DFT results

Calculations on Au<sub>2</sub>CaGa in P6<sub>3</sub>/mmc with DFT (r2SCAN) yield a hull distance of 45 meV/atom, a cohesive energy (E<sub>coh</sub>) of 3.58 eV per atom, a density of states at the Fermi level of 0.36 per eV per atom, a Sommerfeld parameter γ from the bare DOS at E<sub>F</sub> of 3.44 mJ/(mol K²), a volumetric mass density of 10.18 g/cm^3 and a formation energy with SOC of -0.648 eV per atom. With PBEsol+DMFT, we obtain for La<sub>4</sub>RuZn in Cmmm a linear specific heat coefficient γ of 22.578 mJ/(mol K²).